Crystal & Symmetry & Method & Result \\
\hline
Al2AsBi & P3m1 & PET-OMat-S (machine-learned potential) & volume of the unit cell (Z = 2) 226.1 Å³ \\
Zn16MgTl15Li16S32 & P1 & r2SCANh & volume of the conventional unit cell (Z = 1) 1681 Å³; volume per atom 21.01 Å³ \\